cesium rubidium sulfide Cs₃RbS₂ [P4̄m2, #115]
functional: PBEsol+D3(BJ)
electron effective mass: 0.34 m0

barium lead titanium oxide Ba₄PbTi₃O₁₂ [Im3̄m, #229]
functional: r²SCAN
electron effective mass: 0.39 m0

yttrium rhodium iridium boride Y₂Rh₂Ir₃B₄ [Fmmm, #69]
functional: r²SCAN
shear elastic modulus: 111 GPa
tensile modulus: 284 GPa
lateral contraction ratio ν: 0.28
ρ: 11.1 g/cm^3
bulk modulus (K): 218 GPa
universal anisotropy index A^U: 0.25

manganese indium chromium selenide MnInCr₄Se₈ [F4̄3m, #216], T/K = 600
functional: r²SCAN
cubic force at classical thermal amplitudes (% of harmonic): 27
four-phonon percentage of the total scattering rate of heat-carrying phonons: 9
percentage contribution of tunneling to thermal conductivity: 7

Pb₈Cd(BO₃)₆ [R3̄, #148]
functional: r²SCAN
incompressibility: 41 GPa

strontium boride Sr₂B [I4/mmm, #139]
functional: r²SCAN
ρ: 2.73 g/cm^3
cohesive energy: 3.41 eV per atom
DOS at EF: 0.51 per eV per atom

copper cobalt fluoride Cu₂CoF₈ [P1̄, #2]
functional: r²SCAN+U+rVV10
mean atomic volume: 11.7 A^3/atom

lithium magnesium molybdenum oxide Li₃Mg₂MoO₆ [C2/m, #12]
functional: r²SCAN+U
modulus of the molybdenum nuclear quadrupole coupling e²Qq/h: 3.24 MHz
highest Mo NQR frequency: 0.961 MHz